compound; symmetry; theory; net moment [μB per atom]
Mo3Mn; Fm-3m, No. 225; r2SCAN; 0.5